Computed values

L12 Pt3Zn [Pm-3m, cubic] / r2SCAN+rVV10 / volume of the unit cell (Z = 1) 58.81 Å³ / volume per atom 14.70 Å³
Ba2NaIn [Fm-3m] / DFT-LDA / cell volume V (Z = 4) 597.4 Å³ / volume per atom 37.34 Å³
monoclinic Si3C2Sn [Cm, monoclinic] / DFT (r2SCAN) / cell volume 189.4 Å³ / number of atoms in the cell 12
monoclinic In2Se5 [C2/c, monoclinic] / HSE06+D3 / unit-cell volume (84 atoms) 2192 Å³
tetragonal UAuSb2 [P4/nmm, tetragonal] / r2SCAN+rVV10 / unit-cell volume (Z = 2) 193.9 Å³
cubic CaGeTe2 [Fd-3m, cubic] / DFT (PBEsol) / volume of the unit cell (64 atoms) 1838 Å³ / volume per atom 28.72 Å³
δ′-niobium nitride [P6_3/mmc, hexagonal] / DFT (PBEsol) / unit cell volume 41.69 Å³ / number of formula units Z 2 / volume per atom 10.42 Å³
A15 V3Ge [Pm-3n, cubic] / DFT (r2SCAN) / unit-cell volume (Z = 2) 106.3 Å³
A-type yttrium oxide [P-3m1, trigonal] / DFT (PBEsol) / unit cell volume 65.87 Å³ / number of formula units Z 1
orthorhombic Pb5Si3 [Amm2, orthorhombic] / DFT-LDA / cell volume 474.0 Å³ / number of atoms in the cell 16 / volume per atom 29.62 Å³
rhombohedral Ag3SiO4 [R3c, rhombohedral] / hybrid DFT (HSE06) / cell volume V (hexagonal axes) 640.3 Å³ / number of atoms in the cell 48
monoclinic Ca2Y3LuO8 [Cm, monoclinic] / MACE-MPA-0 (machine-learned potential) / cell volume 398.0 Å³ / number of atoms in the cell 28
Lu2PtO2 [I4/mmm] / DFT (PBEsol) / unit cell volume (10 atoms) 158.1 Å³ / volume per atom 15.81 Å³
orthorhombic Ba2CuAgGe6 [Amm2, orthorhombic] / OFR2 / cell volume V (Z = 2) 429.8 Å³
La2YH6F3 [R-3m] / DFT (r2SCAN) / volume of the conventional unit cell (hexagonal axes) 587.0 Å³ / number of formula units Z 3
monoclinic La3Ru2Ge3 [C2/m, monoclinic] / DFT (r2SCAN) / unit-cell volume (Z = 2) 378.1 Å³
B3 zirconium carbide / DFT-LDA / unit cell volume 126.3 Å³ / number of atoms in the cell 8
orthorhombic cesium tin bromide [Pnma, orthorhombic] / r2SCAN+rVV10 / conventional cell volume 759.0 Å³ / number of formula units Z 4 / volume per atom 37.95 Å³
Rb3PSe4 [I-43m] / DFT-LDA / volume of the conventional unit cell 500.8 Å³ / number of formula units Z 2
triclinic ScAl5WO12 [P1, triclinic] / DFT (PBE) / volume of the conventional unit cell (Z = 1) 185.7 Å³
hexagonal Ti5Sn3C [P6_3/mcm, hexagonal] / DFT (r2SCAN) / volume of the unit cell (18 atoms) 305.3 Å³
trigonal Ni4Be5Si2 [P-3m1, trigonal] / DFT (PBEsol) / unit-cell volume 106.5 Å³ / number of formula units Z 1
trigonal TaVN2 [P31m, trigonal] / DFT (r2SCAN) / unit cell volume (12 atoms) 124.1 Å³ / volume per atom 10.34 Å³
CdHgTe2 [P3m1] / LAK / unit cell volume 151.3 Å³ / number of atoms in the cell 4 / volume per atom 37.83 Å³